| compound | symmetry | theory | result |
|---|---|---|---|
| NbN | P63mc | PET-OMat-S (machine-learned potential) | cell volume V 53.75 Å³; number of atoms in the cell 4 |
| Mo2FeB2 | P-6m2 | r²SCAN | volume of the unit cell (5 atoms) 56.50 Å³ |
| CuCr2Se3Br | Ima2 | r²SCAN | unit cell volume (Z = 4) 583.2 Å³ |
| AgHgBr3 | Pmn21 | r2SCAN+rVV10 | cell volume V (Z = 2) 281.4 Å³ |
| Ag3TiAl4 | P4/mmm | r²SCAN | unit-cell volume (Z = 1) 130.0 Å³ |
| Na2BaRuO5 | I4/mcm | r²SCAN | conventional cell volume 562.3 Å³; number of atoms in the cell 36; volume per atom 15.62 Å³ |
| AuCu2GeTe4 | Fmm2 | r²SCAN | conventional cell volume (Z = 4) 876.8 Å³; volume per atom 27.40 Å³ |
| Rh3Pb | Fmmm | PET-MAD-S 1.6 (machine-learned potential) | cell volume V 252.0 Å³; number of atoms in the cell 16 |
| AgInGeO4 | I-4 | GGA-PBEsol | unit cell volume 226.9 Å³; number of atoms in the cell 14 |
| BiAsSeTe2 | P2/m | r2SCAN+D3(BJ) | unit cell volume 300.1 Å³; number of atoms in the cell 10 |
| Dy3GaO6 | Cmc21 | r²SCAN | unit-cell volume 527.6 Å³; number of formula units Z 4 |
| C6H2K2N2O4 | Pnma | r2SCAN+rVV10 | unit cell volume (64 atoms) 750.1 Å³ |
| Be2Mg2Se3Te | R3m | GGA-PBEsol | volume of the unit cell (hexagonal axes) 545.5 Å³; number of formula units Z 3 |
| W7Cr6 | R-3m | r²SCAN | unit cell volume (hexagonal axes) 543.3 Å³; number of formula units Z 3 |
| Tl2MnPdBr6 | C2/m | r2SCAN+U+rVV10 | conventional cell volume 566.6 Å³; number of atoms in the cell 20 |
| TaNi3AlGa | Pmma | MACE-MPA-0 (machine-learned potential) | cell volume (12 atoms) 154.5 Å³ |